We ran r2SCAN meta-GGA on monoclinic Zn₂Ni₄CoSi₈ (space group C2/m, No. 12) and found that its net magnetic moment μ is 0.00 μ_B/atom.

When rhombohedral FeLaO₃ is calculated with r2SCAN meta-GGA, the Néel temperature TN is 689 K, the mean-field transition temperature TMF is 930 K, the paramagnetic Curie temperature θp is -854 K, the width of the magnon spectrum is 107 meV and the spin-wave velocity vsw (maximum) is 38 km s⁻¹. In the lab, FeLaO3 (Pnma) shows a Curie-Weiss temperature of -2000 K (very approximate, Curie-Weiss law poorly obeyed). In the lab, FeLaO3 (perovskite, Pnma) shows a Néel temperature of 750 K (G-type).

We ran r2SCAN+rVV10 on orthorhombic MgNaRb₂Br₅ (space group Cmc2₁, No. 36) and found that its energy above hull (E_hull) is 58 meV per atom, its energy of cohesion is 3.15 eV atom⁻¹ and its ρ is 3.55 g/cm^3.

When tetragonal Al₆GaCuLa₂ (space group P4mm, No. 99) is calculated with r2SCAN meta-GGA, the average net Bader charge per La atom is 1.36 e, the average net Bader charge per Cu atom is -2.07 e, the average net Bader charge per Ga atom is -2.07 e and the average net Bader charge per Al atom is 0.24 e.